When a neutral missing Au atom (v_{Au}) in monoclinic Y4AuGaO in No. 11 (28-atom supercell, referenced to the pure elements) is calculated with vdW-DF-C09 (remark: doubtful: it includes the strain energy of another functional's geometry), the formation enthalpy is 3.15 eV. We ran r2SCAN+rVV10 with HSE06 band edges on a La-for-Ca substitution (La_{Ca}) in trigonal CaZn2Sb2 in No. 164 (remark: further charges may be stable) and found that its (+1/0) donor level above the valence band is 0.50 eV and its (+1/0) donor level below the conduction band is 0.01 eV. When tetragonal CoIn3 in No. 136 is calculated with r²SCAN, the G-modulus is 48 GPa and the elastic modulus (E) is 121 GPa. When monoclinic ZrSnSe4 in No. 10 is calculated with HSE06, the calculated smallest direct band-gap energy E_g,dir is 0.96 eV, the mass density is 5.00 g/cm3 and the energy relative to competing phases is 60 meV/atom. We ran r²SCAN on orthorhombic AgBiOSe in No. 29 and found that its hole effective mass along a is 0.36 m_e, its hole eff. mass (c direction) is 1.1 m_e and its m_h* along b is 1.3 m_e. When cubic FeZn7 in No. 225 is calculated with r²SCAN, the imaginary part of the interband dielectric function at 0.5 eV is 63, the imaginary part of the interband dielectric function at 0.75 eV is 40, the imaginary part of the interband dielectric function at 1 eV is 37, the imaginary part of the interband dielectric function at 1.25 eV is 33, the imaginary part of the interband dielectric function at 1.5 eV is 32 and the imaginary part of the interband dielectric function at 2 eV is 24. When Fe5Al in P4/mmm is calculated with r²SCAN, the mass density is 7.05 g/cm3. When non-crystalline cobalt-hafnium-niobium-silicon (60 at.% Co, 19 at.% Hf, 16 at.% Nb and 5 at.% Si) is calculated with r²SCAN (remark: a learned potential made the glass; this method failed its lab check), the κ_L(300 K) is 0.57 W m-1 K-1.